{"formula": "InS (indium monosulfide)", "sg": "Pnnm", "case": "-1.5% strain applied along the [100] axis", "xc": "PBEsol", "remark": "doubtful: it relaxed to a cell whose proportions differ from the given one's by over 8%", "hole mass (harmonic mean over directions) [m_e]": 0.296, "energy relative to the unstrained cell [meV/atom]": 0.348, "uniaxial stress, positive in tension [GPa]": -0.234}
{"formula": "AlMg₂CuSe₄", "sg": "I4̄2m", "case": "Al vacancy defect, under the most favorable growth conditions for the defect", "xc": "r2SCAN with HSE06 band edges", "formation energy with Fermi level at valence band top (charge -3) [eV]": 7.17}
{"formula": "Al2BiAs", "sg": "I-42d", "case": "(110) surface, ending in Al over BiAs, from the bulk band edges", "xc": "r2SCAN+rVV10", "surface electron affinity [eV]": 3.7}
{"formula": "WP (tungsten phosphide)", "sg": "Fm3̄m", "xc": "MACE-MPA-0 (machine-learned potential)", "energy relative to the Pnma structure [meV/atom]": 873.1}
{"formula": "Sc5As2", "sg": "C2/c", "xc": "r2SCAN", "mean Bader charge (Sc) [e]": 0.92, "mean Bader charge (As) [e]": -2.31}
{"formula": "ZrPoS", "sg": "P3m1", "xc": "r2SCAN+rVV10", "field gradient Vzz (Zr) [×10²¹ V/m²]": -0.33, "field gradient's asymmetry (Zr)": 0.00, "quadrupole coupling size (Zr) [MHz]": 1.39, "highest NQR line (Zr) [MHz]": 0.418, "field gradient Vzz (Po) [×10²¹ V/m²]": -24.3, "field gradient's asymmetry (Po)": 0.00}
{"formula": "ordered Mg₀.₅Cd₀.₅S", "sg": "Cmmm", "xc": "r2SCAN+rVV10", "density [g/cm³]": 3.36, "energy above competing phases [meV/atom]": 69, "cohesive energy [eV/atom]": 3.50}
{"formula": "Cu₂Ni₃Co", "sg": "P3̄m1", "xc": "PBEsol", "transverse speed of sound in a polycrystal [km/s]": 3.092, "elastic Debye temperature [K]": 467.4}
{"formula": "Mo2N on c-BN(001)", "xc": "r2SCAN with HSE06 band edges", "remark": "this method failed its lab check", "electron barrier [eV]": 3.94, "hole barrier [eV]": 1.85}
{"formula": "K3YTe2O9", "sg": "P63/mmc", "xc": "r2SCAN", "energy above hull [meV/atom]": 0.0, "cohesive energy [eV/atom]": 4.42, "density [g/cm³]": 4.51, "formation energy with spin-orbit coupling [eV/atom]": -1.960}
{"formula": "Na2PbI4", "sg": "Cmmm", "xc": "r2SCAN+rVV10", "mean on site force constant (Na) [N/m]": 23, "mean on site force constant (Pb) [N/m]": 58, "mean on site force constant (I) [N/m]": 37}
{"formula": "CrB-type VB", "sg": "Cmcm", "case": "at 300 K", "xc": "r2SCAN", "remark": "metallic, and in good metals electrons carry most of the heat; the lattice part leaves out scattering by electrons, so may be too high", "electronic thermal conductivity by Wiedemann Franz at 300 K [W/(m K)]": 73, "lattice thermal conductivity [W/(m K)]": 160, "isotopically pure lattice thermal conductivity [W/(m K)]": 160, "lattice thermal conductivity in 100 nm grains [W/(m K)]": 49, "lattice thermal diffusivity [mm²/s]": 53, "isochoric heat capacity [MJ/(m³ K)]": 3.03, "heat capacity weighted anharmonic linewidth percent of frequency": 0.22}
{"formula": "TcRe", "sg": "P6̄m2", "xc": "r2SCAN", "quadrupole coupling size (Tc) [MHz]": 17.2, "highest NQR line (Tc) [MHz]": 2.87}
{"formula": "AlFe₂Mn", "sg": "Fm3̄m", "xc": "PBEsol+SOC", "remark": "not the ground state", "density of states within about 0.2 eV of the Fermi level [states/eV per atom]": 1.753, "largest spin moment on one atom [μB]": 1.872, "largest orbital moment on one atom, in size [μB]": 0.069}
{"formula": "AlIn₂ScN₄", "sg": "C2/m", "xc": "HSE06", "calculated band gap [eV]": 2.7}
{"formula": "PbLa2Br2", "sg": "P-3m1", "xc": "r2SCAN+rVV10", "electron mass (in the ab plane) [m_e]": 0.32, "electron mass (along c) [m_e]": 0.64}